Crystal & Space group & expt. & Theory & Remark & Result \\
\hline
Ge49S37Se14 glass & - & - & r2SCAN with HSE06's shift & a learned potential made the glass & optical constant n at 1550 nm 3.206 \\
Fe & Cmcm & Fe (cubic): saturation magnetisation 2.15 T (298 K) & r2SCAN with spin–orbit coupling & - & total spin magnetisation (μ₀M_spin) 2.69 T \\
AgAl4 & R-3m & - & rev-vdW-DF2 & - & mean atomic volume 16.6 Å³/atom \\
Zr0.61Hf0.39O2 glass & - & - & r2SCAN+rVV10 & a learned potential made the glass & Cahill-Watson-Pohl minimum thermal conductivity at T = 300 K 0.99 W/m·K; high-temperature limit of the Cahill-Pohl minimum thermal conductivity 1.1 W/m·K; longitudinal wave velocity 5.30 km s⁻¹; vT 2.78 km s⁻¹ \\
ordered Y3PSe1.5S0.5 & C2/m & - & r²SCAN & - & average Bader volume of Y 15.6 Å^3; average Bader volume of P 30.3 Å^3; average Bader volume of Se 32.0 Å^3; average Bader volume of S 27.8 Å^3 \\
Ti-Ta-Nb compound TiTa2Nb & P4/mmm & - & r²SCAN & - & DOS at EF 1.35 per eV per atom \\
Y2TiPd3Ga4 & P-4m2 & - & r²SCAN & - & number of electrons in occupied 4d states per Y atom 1.9; barycentre of the filled part of the Y 4d band referenced to the Fermi energy -2.21 eV; number of electrons in occupied 3d states per Ti atom 2.8; barycentre of the filled part of the Ti 3d band referenced to the Fermi energy -1.30 eV; number of electrons in occupied 4d states per Pd atom 9.2; barycentre of the filled part of the Pd 4d band referenced to the Fermi energy -3.61 eV \\
As50Sb20Te30 glass & - & - & r2SCAN+rVV10 & a learned potential made the glass; this method failed its lab check; its conductivities tend to be low & AF thermal conductivity at 100 K 0.148 W/m·K; AF thermal conductivity at 150 K 0.154 W/m·K; AF thermal conductivity at 200 K 0.156 W/m·K; AF thermal conductivity at 250 K 0.158 W/m·K; AF thermal conductivity at 400 K 0.159 W/m·K; AF thermal conductivity at 500 K 0.159 W/m·K \\
VCo6Si (vanadium cobalt silicide) & P4/mmm & - & r²SCAN & - & imaginary part of the interband dielectric function at 3 eV 20; imaginary part of the interband dielectric function at 5 eV 7.3 \\
Al5C3N & P63/mmc & - & r²SCAN & - & Al–C nearest-neighbor distance 1.92 Å; Al–N nearest-neighbor distance 1.92 Å \\
Al5SiTe4 & I4/m & - & r2SCAN+SOC & doubtful: it includes the strain energy of another functional's geometry & enthalpy of formation -0.13 eV per atom \\
Tm-Os compound Tm3Os & Pnma & - & r²SCAN & - & number of electrons in occupied 5d states per Tm atom 2.0; barycentre of the filled part of the Tm 5d band referenced to the Fermi energy -1.92 eV; number of electrons in occupied 5d states per Os atom 7.3; barycentre of the filled part of the Os 5d band referenced to the Fermi energy -2.24 eV \\